GGA-PBEsol predicts that Sc3Ir2Zn [P4/mmm] has a volume of the unit cell (6 atoms) of 100.8 Å³. HSE predicts that lithium hexafluorotitanate [Fm-3m] has a volume of the unit cell (36 atoms) of 453.6 Å³ and a volume per atom of 12.60 Å³. PET-OMat-S (machine-learned potential) gives Hg5S3Te2 [R3m] a volume of the unit cell (hexagonal axes) of 926.0 Å³ and a number of formula units Z of 3. PET-MAD-S 1.6+D3(BJ) (machine-learned potential) predicts that WMoS2Se2 [Cm] has a volume of the unit cell of 463.6 Å³ and a number of formula units Z of 4. DFT-LDA predicts that palladium monosilicide [P213] has a volume of the unit cell (8 atoms) of 110.3 Å³. r²SCAN gives NiRh4Ga5 [P4/mmm] a volume of the unit cell of 132.3 Å³ and a number of atoms in the cell of 10. MACE-MPA-0 (machine-learned potential) predicts that Sn2GeSi [P21/m] has a volume of the unit cell of 224.6 Å³ and a number of formula units Z of 2. PET-OMat-S (machine-learned potential) predicts that Nb2RhCo [P4/mmm] has a volume of the unit cell (Z = 1) of 60.47 Å³.